[PET-OMAD-S (machine-learned potential)] Zr2Ir2GaAl in Amm2: conventional cell volume = 199.2 Å³, number of formula units Z = 2
[SevenNet-0 (machine-learned potential)] ilmenite-type LiNbO3: unit cell volume (hexagonal axes) = 350.6 Å³, number of atoms in the cell = 30, volume per atom = 11.69 Å³
[PBEsol] InN in P42/mnm: volume of the conventional unit cell (8 atoms) = 129.8 Å³
[PET-OMat-S (machine-learned potential)] In2Cu in Fm-3m, no. 225: unit cell volume = 258.5 Å³, number of formula units Z = 4
[r2SCAN] Th2MoC2 in P21/m, no. 11: unit cell volume = 185.1 Å³, number of formula units Z = 2
[PBEsol] Hf2CSn in R3m, no. 160: cell volume (hexagonal axes) = 203.8 Å³, number of atoms in the cell = 12
[r2SCAN] ZnHf2S4 in Fd-3m, no. 227: unit-cell volume = 1124 Å³, number of atoms in the cell = 56, volume per atom = 20.07 Å³
[r2SCAN] Pt6In2Sn2B in R-3m, no. 166: unit-cell volume (hexagonal axes) = 609.8 Å³, number of atoms in the cell = 33